According to PBEsol+SOC, MnCo2In3 (P4/mmm, tetragonal) has a DOS within ~0.2 eV of EF of 0.793 states/eV per atom, a highest spin magnetic moment among all atomic sites of 3.279 μ_B and a maximum absolute site-resolved orbital moment m_orb of 0.033 μ_B.

According to HSE06 hybrid DFT, Sr2Rh4Ga3Sn (P-4m2, tetragonal) has a DOS within ~0.4 eV of EF of 0.378 states/eV per atom.

At the r2SCAN+rVV10 level, In2AlAs3 (I-4m2) shows a Vzz(In) of -1.91 ×10²¹ V/m², an In quadrupolar asymmetry parameter ηQ of 0.17, an absolute value of eQV_zz/h at the indium nucleus of 35.6 MHz, a highest In NQR frequency of 5.93 MHz, a Vzz(Al) of 0.88 ×10²¹ V/m² and an Al quadrupolar asymmetry parameter ηQ of 0.00.

According to r2SCAN+U+rVV10 shifted to the HSE06 gap, RbAg2VBr6 (P1, triclinic) has a calculated energy difference ΔE (absorption onset minus band gap) of 0.14 eV, a direct-transition absorption onset at α = 10 × 10⁴ cm⁻¹ of 3.30 eV, a direct absorption coefficient at 589 nm of 4.4 per μm and a η_max of an ideal 0.5 μm thick solar cell (direct transitions only) of 23.4 %.

According to r2SCAN meta-GGA, Ca2CoB10 (Pbam, orthorhombic) has a magnetic moment per atom of 0.00 Bohr magnetons per atom.

According to r2SCAN meta-GGA, SmCu2Al (Pnma, orthorhombic) has a ΔEf of -0.32 eV/atom.

According to r2SCAN meta-GGA, Y2ZnGa3 (P3m1, trigonal) has an Y 4d electron count per atom (filled states) of 2.2, an occupied Y 4d band centre relative to EF of -2.26 eV, a Zn 3d electron count per atom (filled states) of 9.9, an occupied Zn 3d band centre relative to EF of -7.59 eV, a Ga 4s electron count per atom (filled states) of 1.1 and an occupied Ga 4s band centre relative to EF of -7.06 eV.

At the MS-B86bl level, Ti5Sb3 (I4/mcm, tetragonal) shows a calculated electronic band gap of 0.00 eV.

According to r2SCAN+rVV10, Y4BTe3 (Cmmm) has a rigidity modulus of 43.2 GPa, a Young modulus of 107 GPa, a Poisson's coefficient ν of 0.24, a mass per unit volume of 5.79 g/cc, a hydrostatic bulk modulus of 68.1 GPa and a universal anisotropy index A^U of 0.41.

At the r2SCAN meta-GGA level, CoNi8 (Cmcm, orthorhombic) shows a largest site-resolved magnetic moment of 2.05 μ_B, a saturation magnetisation μ_0M_s of 0.94 T, a Fermi-level spin polarization magnitude of 74 % and an energy of the lowest non-ferromagnetic order relative to the ferromagnetic state of 28 meV per magnetic atom.

According to r2SCAN with HSE06 band edges, a Li dopant on a Ca site (LiCa) in ordered Sr0.25Ca0.75O (Pm-3m, cubic) (growth conditions giving the lowest defect formation energy) (remark: further charges may be stable) has an energy of defect formation with the Fermi level at the gap centre of -0.19 eV.

At the r2SCAN meta-GGA level, NaCd4P3 (R-3m, rhombohedral) shows a Cd 4d electron count per atom (filled states) of 10, a DOS-weighted average of E − E_VBM over occupied Cd 4d states of -8.90 eV, a P 3p electron count per atom (filled states) of 4.7 and a DOS-weighted average of E − E_VBM over occupied P 3p states of -2.45 eV.

According to r2SCAN+rVV10, from the Fermi surface, Ca2LaY5Te8 (P4/mmm, tetragonal) has a mean plasma frequency of 4.52 eV.

At the DFT-LDA level, InAl4P3As2 (Imm2, orthorhombic) shows a lowest zone-center optical phonon frequency (negative if imaginary) of 66.87 1/cm.

At the r2SCAN meta-GGA level, TaNb3AsBi3 (Pmm2, orthorhombic) (uniaxially strained by -2.4% along [010]) shows an a-axis length of 3.728 Å, a lattice parameter b of 3.635 Å, a lattice parameter c of 12.74 Å, a mass per unit volume of 11.18 g/cc, a mean nearest-neighbour (NN) spacing of 2.776 Å and a minimum distance from Ta to its nearest neighbors of 2.844 Å.

According to r2SCAN meta-GGA, the Cu 2p core level of sulvanite-type Cu3VTe4 (P-43m, cubic) (reference: copper, in space group 225) has a core-level binding energy referenced to the VBM of 932.93 eV, a core-level shift (CLS) of 0.23 eV, an initial-state contribution to the core-level shift of -0.24 eV and a final-state contribution to the CLS of 0.46 eV.

At the vdW-DF2 level, RbHg2AlTe4 (I222, orthorhombic) shows a mean atomic volume of 41.5 Å3/atom.

According to HISS, Fe3PdC (Pm-3m, cubic) has a lowest zone-center optical phonon frequency (negative if imaginary) of 134.7 1/cm.

At the HSE06+BSE level, Mg2ZrPbO6 (R3, rhombohedral) (biaxial ε∥ = +1%, (0001) plane) shows a lowest direct exciton binding energy of 0.643 eV, an E_opt (first bright exciton) of 3.355 eV and a real part of the complex refractive index at 589 nm with excitonic effects of 2.225.

According to r2SCAN meta-GGA, BaCu2Sb2 (C2/m) has a CIE 1976 lightness of 73, a color coordinate a* of 0.00, a yellowness (b*) of 3 and a CIELAB chroma of 3.

According to HSE06 hybrid DFT, BaMg2Zr2O7 (I4/mmm, tetragonal) has a calculated smallest direct gap of 5.23 eV and a calculated SOC-corrected band gap of 4.69 eV.

According to PET-OMat-S (machine-learned potential), SrZrNi2 (P4/mmm) has a ΔEf of -0.20 eV/atom.

At the r2SCAN meta-GGA level, MnAu5Al2 (Pbam, orthorhombic) shows a magnetic moment per atom of 0.00 Bohr magnetons per atom.

According to r2SCAN+rVV10, amorphous Ta74Mg19Al7 oxide (remark: a learned potential made the glass; this method failed its lab check; its conductivities tend to be low) has an Allen–Feldman thermal conductivity κAF at T = 100 K of 0.366 W/mK, an Allen–Feldman thermal conductivity κAF at T = 150 K of 0.501 W/mK, an Allen–Feldman thermal conductivity κAF at T = 200 K of 0.601 W/mK, an Allen–Feldman thermal conductivity κAF at T = 250 K of 0.674 W/mK, an Allen–Feldman thermal conductivity κAF at T = 400 K of 0.798 W/mK and an Allen–Feldman thermal conductivity κAF at T = 500 K of 0.839 W/mK.

According to r2SCAN meta-GGA, Sr2AgZnF8 (P-1, triclinic) has a hole effective mass at 2° from [1−10] of 6.1 m₀ and a hole effective mass at 21° from [11−1] of 36 m₀.

At the rev-vdW-DF2 level, WRe2S4Se2 (P-6m2, hexagonal) shows a mean atomic volume of 19.7 Å3/atom.

According to PET-MAD-S 1.6 (machine-learned potential), TiOs2Sn (Fm-3m, cubic) has a lowest zone-center optical phonon frequency (negative if imaginary) of 181.7 1/cm.

According to PET-OMAD-S (machine-learned potential), Cu2HgPbSe2Te2 (Fmm2, orthorhombic) has a mean atomic volume of 27.6 Å3/atom.

According to r2SCAN+U, the Sr3CoRuO6 (001) surface (C2/c, monoclinic) (O-terminated, with SrCo beneath, from the bulk band edges) has a surface IP of 3.26 eV.

At the r2SCAN meta-GGA level, a neutral Rh vacancy in Rh2InP (Pmmn) (32-atom cell) shows an average outward relaxation of the first-neighbor shell around the defect of -0.047 Å and a maximum host-atom displacement of 0.133 Å.

At the r2SCAN meta-GGA level, NiIrGe2 (Pmn2_1, orthorhombic) shows a bulk modulus K of 170 GPa.

According to r2SCAN meta-GGA, CaZn4 (I4/mmm, tetragonal) has a first-neighbor distance r(Zn–Zn) of 2.43 Å and a distance between the nearest calcium and zinc atoms of 2.99 Å.